Computed values

In3Li2P5Zn2 (space group I-4m2, No. 119) | r2SCAN+rVV10 | density: 4.36 g/cm^3 | energy above the lowest-energy combination of other phases: 20 meV atom⁻¹ | atomization energy per atom: 3.17 eV/atom
B2 PtSc | r²SCAN | density: 11.25 g/cm^3 | atomization energy per atom: 6.16 eV/atom | density of states at the Fermi level: 0.54 per eV per atom
Cl6Na2NiV (space group R3, No. 146) | r2SCAN+U | density: 2.87 g/cm^3 | energy above the lowest-energy combination of other phases: 59 meV atom⁻¹
CeGaIr (space group P-62m, No. 189) | r²SCAN | density: 11.42 g/cm^3 | atomization energy per atom: 5.54 eV/atom | density of states at the Fermi level: 1.05 per eV per atom
CaSn3Te4 (space group Pm-3m, No. 221) | r²SCAN | density: 5.81 g/cm^3 | energy above the lowest-energy combination of other phases: 6 meV atom⁻¹ | atomization energy per atom: 3.28 eV/atom
Rb3LaF6 (space group P-3m1) | r²SCAN | density: 4.12 g/cm^3 | energy above the lowest-energy combination of other phases: 28 meV atom⁻¹ | atomization energy per atom: 4.67 eV/atom
CuTe5YZn3 (space group P3m1, No. 156) | r²SCAN | density: 5.76 g/cm^3 | energy above the lowest-energy combination of other phases: 16 meV atom⁻¹ | atomization energy per atom: 3.14 eV/atom
N3Nb2Ta3Zr (space group Cm, No. 8) | GGA-PBE | density: 11.48 g/cm^3 | energy above the lowest-energy combination of other phases: 13 meV atom⁻¹ | atomization energy per atom: 7.70 eV/atom | density of states at the Fermi level: 0.33 per eV per atom
LaO6TaTi (space group P312, No. 149) | GGA-PBE | density: 6.21 g/cm^3 | energy above the lowest-energy combination of other phases: 8 meV atom⁻¹ | atomization energy per atom: 7.22 eV/atom
GeLi2Mg (space group F-43m, No. 216) | GGA-PBE | density: 2.74 g/cm^3 | energy above the lowest-energy combination of other phases: 8 meV atom⁻¹ | atomization energy per atom: 2.45 eV/atom | density of states at the Fermi level: 0.04 per eV per atom
K2CdNiF6 (space group Fm-3m) | r²SCAN | density: 4.11 g/cm^3 | energy above the lowest-energy combination of other phases: 14 meV atom⁻¹ | atomization energy per atom: 3.93 eV/atom
Ni3PtTh4 (space group Pmc21, No. 26) | r²SCAN | density: 12.02 g/cm^3 | energy above the lowest-energy combination of other phases: 14 meV atom⁻¹ | atomization energy per atom: 6.03 eV/atom | density of states at the Fermi level: 0.70 per eV per atom